Computed values

intermetallic Ca3Pd4Sn4 (Immm, No. 71) | DFT-r2SCAN | ⟨q_Bader⟩(Ca): 1.42 e | ⟨q_Bader⟩(Pd): -0.86 e | ⟨q_Bader⟩(Sn): -0.21 e
C13H12N4O (P2_1, No. 4) | r2SCAN+rVV10 | ⟨q_Bader⟩(C): 0.34 e | ⟨q_Bader⟩(H): 0.08 e | ⟨q_Bader⟩(O): -1.14 e | ⟨q_Bader⟩(N): -1.04 e
cesium zinc iron fluoride Cs2ZnFe3F12 (C2/m, No. 12) | r2SCAN+U | ⟨q_Bader⟩(Cs): 0.95 e | ⟨q_Bader⟩(Zn): 1.54 e | ⟨q_Bader⟩(Fe): 1.97 e | ⟨q_Bader⟩(F): -0.78 e
Gd5O4(SeO3)2Cl3 (C2/m) | DFT-r2SCAN | ⟨q_Bader⟩(Gd): 2.18 e | ⟨q_Bader⟩(Se): 2.13 e | ⟨q_Bader⟩(Cl): -0.77 e | ⟨q_Bader⟩(O): -1.29 e
C4H14Br2N2O (C2/c, No. 15) | r2SCAN+rVV10 | ⟨q_Bader⟩(C): 0.27 e | ⟨q_Bader⟩(H): 0.27 e | ⟨q_Bader⟩(O): -1.22 e | ⟨q_Bader⟩(N): -1.10 e | ⟨q_Bader⟩(Br): -0.74 e
PtS4F (P-1, No. 2) | r2SCAN+rVV10 | ⟨q_Bader⟩(Pt): 0.30 e | ⟨q_Bader⟩(S): 0.09 e | ⟨q_Bader⟩(F): -0.66 e
K2Tl2CrCl6 (C2/m) | r2SCAN+U+rVV10 | ⟨q_Bader⟩(K): 0.85 e | ⟨q_Bader⟩(Tl): 0.73 e | ⟨q_Bader⟩(Cr): 1.38 e | ⟨q_Bader⟩(Cl): -0.76 e
zirconium copper arsenide ZrCuAs2 (P4/nmm, No. 129) | DFT-r2SCAN | ⟨q_Bader⟩(Zr): 1.66 e | ⟨q_Bader⟩(Cu): 0.12 e | ⟨q_Bader⟩(As): -0.89 e